First-principles data

## Ba24Co7O36(CO4) (space group P-4m2)
r2SCAN+U results
volume of the unit cell (72 atoms): 1222 Å³

## 3R-copper aluminum oxide
r²SCAN results
conventional cell volume (hexagonal axes, Z = 3): 118.6 Å³
volume per atom: 9.880 Å³

## OsSc2Gd2Cl4 (space group C2/c)
r²SCAN results
conventional cell volume (Z = 4): 884.2 Å³

## Fe2YMg2 (space group I4/mmm)
LAK results
cell volume (Z = 2): 207.3 Å³
volume per atom: 20.73 Å³

## RhPtGe (space group F-43m)
PBEsol results
unit cell volume: 188.1 Å³
number of atoms in the cell: 12

## Hg2TeS (space group P-4m2)
Stillinger-Weber (force field) results
cell volume V (4 atoms): 116.3 Å³

## Fe3Mn (space group C2/m)
PBE results
unit cell volume (Z = 2): 87.24 Å³

## Mg3Pd (space group Fm-3m)
r²SCAN results
unit cell volume (16 atoms): 287.8 Å³

## tungsten disilicide (space group Fm-3m)
PBE results
cell volume V (12 atoms): 204.2 Å³

## GaMg2AgS4 (space group I-42m)
r2SCAN+rVV10 results
cell volume V (16 atoms): 349.9 Å³

## LaYNb2O8 (space group I-4)
r²SCAN results
volume of the unit cell: 317.6 Å³
number of atoms in the cell: 24

## CuPd2Co2 (space group I4mm)
PBEsol results
volume of the conventional unit cell: 123.5 Å³
number of atoms in the cell: 10

## Rh2BaP2 (space group I4/mmm)
PBE results
cell volume V: 200.2 Å³
number of formula units Z: 2

## Zn3CdSeTe3 (space group R3m)
r²SCAN results
cell volume V (hexagonal axes): 687.1 Å³
number of formula units Z: 3

## TiCdLu2O6 (space group R3)
r²SCAN results
unit cell volume (hexagonal axes): 376.5 Å³
number of atoms in the cell: 30

## Hf6BSn2 (space group P-62m)
PBE results
cell volume (9 atoms): 181.1 Å³

## CsCl-type InLa (space group Pm-3m)
MACE-MPA-0 (machine-learned potential) results
unit cell volume (Z = 1): 61.90 Å³

## Al2CuPtRu2 (space group Cmmm)
PBEsol results
unit cell volume: 157.9 Å³
number of atoms in the cell: 12

## BeCd3S2Te2 (space group Pm)
r²SCAN results
unit-cell volume (Z = 1): 215.5 Å³
volume per atom: 26.94 Å³

## Ag3Cu3O2 (space group P1)
r²SCAN results
unit cell volume: 104.0 Å³
number of atoms in the cell: 8

## Zn7Sm2Sb7 (space group R3m)
r²SCAN results
volume of the conventional unit cell (hexagonal axes, 48 atoms): 1291 Å³

## In2Sb4Se4Te5 (space group Cm)
rVV10 results
unit cell volume (30 atoms): 933.3 Å³

## Ta5Ga2Al (space group I4/mcm)
r²SCAN results
conventional cell volume (Z = 4): 533.8 Å³
volume per atom: 16.68 Å³

## LaRbF4 (space group P4/mmm)
r2SCANh results
unit cell volume: 109.5 Å³
number of atoms in the cell: 6